At the r2SCAN level, cubic BaSi₆ (space group #229) shows an unscreened Drude plasma energy of 4.07 eV, a position of the lowest plasmon resonance of 13.83 eV, an opaque-surface solar absorptance α_sol of 54 %, a T_vis of a 10 nm film of 47 % and a mean ε2 over 800–2500 nm (interband only, no Drude term) of 17. At the HISS level, the (110) surface plane of cubic EuHg (space group #221) (film thickness 13.4 Å) shows a calculated energy gap of 0.00 eV. According to r2SCAN+rVV10, tetragonal ZnMnGa₄Se₈ (space group #81) (absolute temperature 300 K) has a percentage ratio of third-order to harmonic forces under classical thermal sampling of 18, a 4ph percentage of the scattering rate of heat-carrying modes of 8 and an off-diagonal contribution to lattice thermal conductivity in percent of 1. At the r2SCAN+rVV10 level, rhombohedral Sb₁₆Se₃ (space group #166) shows a density of electronic states at εF of 0.10 per eV per atom. At the r2SCAN+rVV10 level, a neutral Ti-on-Mn antisite in rhombohedral MnB₂TiO₆ (space group #148) (supercell size: 40 atoms) shows a net spin magnetic moment per cell of 17 μB and a maximum local spin moment of 4.359 μB. At the r2SCAN level, tetragonal Ti₃Nb₂In (space group #123) shows an In quadrupolar coupling constant CQ (absolute value) of 165 MHz and a highest zero-field quadrupole resonance frequency of the In nuclei of 27.5 MHz. At the r2SCAN level, orthorhombic Ba₂Si₅N₈ (space group #31) shows a calculated min. direct gap of 3.34 eV. Experimentally, it has an optical gap of 4.0 eV (approximate, reflection spectra). According to r2SCAN+rVV10, P212121 GeF2(011) on F-43m AgI(110) has a W_sep of 0.169 J/m2, a shortest nearest-neighbour distance across the interface of 2.61 Å and an interface dipole barrier of -0.470 eV.